Computed values

r²SCAN+U gives MgCo4P8O28 (space group P1, triclinic) a density-of-states mass of conduction electrons of 11 mₑ, a N_c at room temperature of 8.6e+20 cm^-3, a separation between the lowest conduction band and the next one of the same spin of 1.26 eV, a separation between the spin-up and spin-down conduction band minima of 0.18 eV, an effective mass of holes of 6.0 mₑ and a hole density-of-states effective mass of 3.8 mₑ. DFT (r2SCAN) gives Mg5B3O9F (space group Pnma, orthorhombic) a density-of-states mass of conduction electrons of 0.48 mₑ, a N_c at room temperature of 8.3e+18 cm^-3, an E_CB2 − E_CB1 of 0.68 eV, an effective mass of holes of 5.1 mₑ, a hole density-of-states effective mass of 7.2 mₑ and an effective DOS N_v (T = 300 K) of 4.9e+20 cm^-3.